Calculated properties

| Crystal | Space group | measured | Functional | Remark | ΔH_f [eV/atom] |
|---|---|---|---|---|---|
| Sc15VC8 | P3m1 | - | r2SCAN | - | -0.53 |
| C11H10Cl2N2O4 | P-1 | - | r2SCAN+rVV10 | - | -0.34 |
| Mg3Ag2Al4 | C2/m | - | r2SCAN | - | 0.00 |
| η-Fe2C | - | Fe2C (phase not stated): formation enthalpy 20.6 kJ/mol (298 K) | r2SCAN | - | 0.20 |
| LiMgGe | Pmmn | - | r2SCAN | - | -0.34 |
| Nb6C | P-1 | - | r2SCAN | - | -0.20 |
| Zr3NiPtAuAl3 | P-6 | - | r2SCAN | - | -0.85 |
| Zr3TaN4 | R-3m | - | r2SCAN | - | -1.71 |
| MgCoC4N4Se4 | I-4 | - | MACE-MPA-0 (machine-learned potential) | - | 0.10 |
| KNaCe2Br8 | P2/m | - | r2SCAN+U | - | -2.09 |
| Sr3Mg2Ag2As4 | P-3m1 | - | LDA | doubtful: it includes the strain energy of another functional's geometry | -0.89 |
| CrTi3(PO4)6 | R3 | - | HSE06 | - | -2.38 |